Sr2ZrSnO6 [Pm] was studied in hybrid DFT (HSE06), where its conventional cell volume (10 atoms) equals 184.6 Å³.